{"compound": "hexagonal Ti9W4Co", "space_group": "#194", "method": "DFT-r2SCAN", "mean Bader basin volume (Ti) [Å³]": 13.0, "mean Bader basin volume (W) [Å³]": 23.9, "mean Bader basin volume (Co) [Å³]": 23.2}
{"compound": "rhombohedral YZr3Rh4", "space_group": "#166", "method": "DFT-r2SCAN", "mean Bader basin volume (Y) [Å³]": 15.7, "mean Bader basin volume (Zr) [Å³]": 13.8, "mean Bader basin volume (Rh) [Å³]": 23.5}
{"compound": "Sr6MgAg2", "space_group": "Immm", "method": "DFT-r2SCAN", "mean Bader basin volume (Sr) [Å³]": 31.4, "mean Bader basin volume (Mg) [Å³]": 69.3, "mean Bader basin volume (Ag) [Å³]": 51.6}
{"compound": "hexagonal ZnIn5", "space_group": "#187", "method": "DFT-r2SCAN", "mean Bader basin volume (Zn) [Å³]": 19.1, "mean Bader basin volume (In) [Å³]": 25.7}
{"compound": "tetragonal Sr2Pt4AgIn3", "space_group": "#115", "method": "DFT-r2SCAN", "mean Bader basin volume (Sr) [Å³]": 18.8, "mean Bader basin volume (Pt) [Å³]": 26.6, "mean Bader basin volume (Ag) [Å³]": 20.1, "mean Bader basin volume (In) [Å³]": 19.9}
{"compound": "triclinic C16H9CrMnO7", "space_group": "#2", "method": "r2SCAN+rVV10", "mean Bader basin volume (Cr) [Å³]": 8.9, "mean Bader basin volume (Mn) [Å³]": 8.5, "mean Bader basin volume (H) [Å³]": 5.8, "mean Bader basin volume (C) [Å³]": 10.2, "mean Bader basin volume (O) [Å³]": 19.1}
{"compound": "orthorhombic Er3Ru2Ge3", "space_group": "#63", "method": "DFT-r2SCAN", "mean Bader basin volume (Er) [Å³]": 16.4, "mean Bader basin volume (Ru) [Å³]": 21.5, "mean Bader basin volume (Ge) [Å³]": 21.1}
{"compound": "trigonal LaGa(PO4)2", "space_group": "#147", "method": "DFT-r2SCAN", "mean Bader basin volume (La) [Å³]": 18.1, "mean Bader basin volume (Ga) [Å³]": 6.6, "mean Bader basin volume (P) [Å³]": 2.7, "mean Bader basin volume (O) [Å³]": 14.0}
{"compound": "Li4NiRuO6", "space_group": "C2", "method": "r2SCAN+U", "mean Bader basin volume (Li) [Å³]": 2.9, "mean Bader basin volume (Ni) [Å³]": 7.5, "mean Bader basin volume (Ru) [Å³]": 9.5, "mean Bader basin volume (O) [Å³]": 12.5}
{"compound": "monoclinic LaSnF7", "space_group": "#4", "method": "DFT-r2SCAN", "mean Bader basin volume (La) [Å³]": 17.9, "mean Bader basin volume (Sn) [Å³]": 9.2, "mean Bader basin volume (F) [Å³]": 16.2}
{"compound": "triclinic KTl2MnCl6", "space_group": "#2", "method": "r2SCAN+U+rVV10", "mean Bader basin volume (K) [Å³]": 20.4, "mean Bader basin volume (Tl) [Å³]": 33.2, "mean Bader basin volume (Mn) [Å³]": 9.5, "mean Bader basin volume (Cl) [Å³]": 30.6}
{"compound": "orthorhombic Nb6Mn5Ru", "space_group": "#71", "method": "DFT-r2SCAN", "mean Bader basin volume (Nb) [Å³]": 14.0, "mean Bader basin volume (Mn) [Å³]": 14.1, "mean Bader basin volume (Ru) [Å³]": 18.9}
{"compound": "tetragonal Ba2Ca2Sb2F", "space_group": "#139", "method": "r2SCAN+rVV10", "mean Bader basin volume (Ba) [Å³]": 33.0, "mean Bader basin volume (Ca) [Å³]": 14.3, "mean Bader basin volume (Sb) [Å³]": 52.3, "mean Bader basin volume (F) [Å³]": 15.1}
{"compound": "monoclinic Na3CuAs3", "space_group": "#12", "method": "DFT-r2SCAN", "mean Bader basin volume (Na) [Å³]": 9.5, "mean Bader basin volume (Cu) [Å³]": 17.5, "mean Bader basin volume (As) [Å³]": 33.0}
{"compound": "Rb2SnS3", "space_group": "P-1", "method": "r2SCAN+rVV10", "mean Bader basin volume (Rb) [Å³]": 29.1, "mean Bader basin volume (Sn) [Å³]": 18.9, "mean Bader basin volume (S) [Å³]": 38.3}
{"compound": "C22H36CoN6O12", "space_group": "P-1", "method": "r2SCAN+rVV10", "mean Bader basin volume (N) [Å³]": 12.2, "mean Bader basin volume (H) [Å³]": 5.3, "mean Bader basin volume (Co) [Å³]": 9.7, "mean Bader basin volume (C) [Å³]": 7.5, "mean Bader basin volume (O) [Å³]": 16.9}